Calculated properties

According to GGA-PBEsol, Ta3NbRh4In2 (space group Amm2) (ε_biax = +1.6% in the (010) plane) has a lowest optical phonon frequency at Γ (imaginary shown as negative) of 73.46 cm^-1.
According to r²SCAN+rVV10 with HSE06 band edges, the Mg (0001)/monolayer phosphorene contact (remark: this method failed a lab check: a barrier's change between two contacts, against spectra) has a barrier height Φ_Bn of 0.316 eV and a barrier height Φ_Bp of 1.202 eV.
At the HSE level, NaAg4Cl5 (space group I4/mmm) (+0.75% [001] uniaxial strain) shows a calculated band gap of 2.63 eV.
According to r²SCAN, LaMg3Rh4 (space group P4/mmm) has a bare plasma frequency ω_pl of 4.58 eV, a r.m.s. Fermi speed of 4.92 ×10⁵ m/s, a figure of merit ρ_0λ of 12.1 ×10⁻¹⁶ Ω m², a minimum plasma frequency of 4.32 eV, a plasma frequency along the direction where it is highest of 4.71 eV and a ρ_0λ along the best axis of 12.0 ×10⁻¹⁶ Ω m².
At the r²SCAN level, SrPt2Cd4 (space group P4_2/mnm) shows a width of the hyperbolic region of 0.00 eV and an interband ε_2 averaged over 800–2500 nm of 27.
According to GGA-PBEsol, Na3Sr3AsSb2 (space group P-62m) (at p = 4.5 GPa) has a lowest optical phonon frequency at Γ (imaginary shown as negative) of 96.13 cm^-1.
At the r²SCAN level, rocksalt lead selenide (strained +1.8% in shear between [001] and [110]) shows a lowest optical phonon frequency at Γ (imaginary shown as negative) of 20.59 cm^-1.
According to HSE12, La2AgF8 (space group C2/m) has a volume per atom of 17.1 Å^3/atom.
At the r²SCAN level, Ba2Zn4Ge3Bi (space group P-4m2) shows a K_0 of 56 GPa.
According to HSE, KNa4CuO2Te (space group P4/mmm) has a calculated min. direct gap of 2.56 eV, a calculated band gap in the presence of spin-orbit coupling of 2.24 eV and a calculated spin-orbit-corrected direct band-gap energy of 2.30 eV.
According to r²SCAN, SrMgSn(PO4)2 (space group P-1) has a modulus of rigidity of 23.0 GPa, a Young's modulus (Y) of 56.7 GPa, a lateral contraction ratio ν of 0.23, a density ρ of 3.67 g cm⁻³, a bulk modulus B of 28.5 GPa and a universal anisotropic index of 2.1.
According to r²SCAN + SOC, electrons in the conduction band of AgTiF5 (space group Immm) has a Seebeck coefficient at 600 K and a carrier concentration of 1e+18 cm⁻³ of -775 μV K⁻¹, a Seebeck coefficient at 600 K and a carrier concentration of 1e+19 cm⁻³ of -577 μV K⁻¹, a Seebeck coefficient at 600 K and a carrier concentration of 1e+20 cm⁻³ of -379 μV K⁻¹ and a Seebeck coefficient at 600 K and a carrier concentration of 1e+21 cm⁻³ of -188 μV K⁻¹.
According to r²SCAN, LiAcIr2Ga2 (space group P-3m1) has a CIELAB lightness L* of 84, a redness (a*) of 1, a b* of 3 and a CIELAB chroma of 3.
According to r²SCAN, Hf2ZrGe2 (space group P4/mbm) has a specific surface energy of the easiest face in its most favourable termination of 1.69 J m-2 and a WF of the most easily formed facet in its most stable termination of 4.00 eV.
At the r²SCAN+rVV10 shifted to the HSE06 gap level, LiTlIn2I4 (space group P2/m) shows a calculated absorption onset relative to the band gap of 0.38 eV, a photon energy at which the direct absorption coefficient reaches 10 μm⁻¹ of 2.89 eV, an α at 589 nm (direct transitions only) of 1.4 per μm and a η_max of an ideal 0.5 μm thick solar cell (direct transitions only) of 18.7 %.
According to r²SCAN+U, NiNb2O4(SeO3)2 (space group P-1) has a calculated min. direct gap of 3.20 eV.
According to r²SCAN+rVV10 with HSE06 band edges, P6/mmm ThNi2(10-10) on F-43m BeTe(110) (remark: this method failed a lab check: a barrier's change between two metals on one substrate) has a barrier height Φ_Bn of 1.17 eV and a barrier height Φ_Bp of 1.22 eV.
According to r²SCAN, SrRh2Bi2 (space group P2_1/m) has a real part of the dielectric constant at a wavelength of 633 nm of -4.0 and an Im(ε) at 633 nm of 13.
According to r²SCAN, HfNb2Mo3 (space group Cmmm) has a lowest optical phonon frequency at Γ (imaginary shown as negative) of 112.6 cm^-1.
At the r²SCAN level, Hf2Mn3Ni (space group R-3m) shows a stiffness matrix element C11 of 241 GPa, a stiffness matrix element C12 of 50.1 GPa, a stiffness matrix element C13 of 49.2 GPa, a stiffness matrix element C33 of 242 GPa, a stiffness matrix element C44 of 89.8 GPa and a stiffness matrix element C14 of 14.5 GPa.
According to r²SCAN, the (110) surface of erbium orthovanadate (ErVO4) (space group I4_1/amd) (top layer 2 O, then ErV, from the bulk band edges) (remark: 4f levels left out) has a surface ionization energy of 8.26 eV.
According to r²SCAN+U+rVV10, MnSn2F6 (space group P-3m1) has a N_v at 300 K of 1.9e+20 cm^-3, a splitting between the top valence band and the next same-spin band of 0.04 eV and a ΔE to VB top of opposite spin of 0.79 eV.
According to r²SCAN+rVV10, Na5InCl8 (space group Cmmm) has a hole effective mass along a of 1.3 m₀, a b-axis hole mass m_h,b of 7.7 m₀ and a c-axis hole effective mass of 7.8 m₀.
According to r²SCAN+rVV10, In2HfF6 (space group P-3m1) has a calculated min. direct gap of 2.24 eV and a calculated band gap in the presence of spin-orbit coupling of 1.04 eV.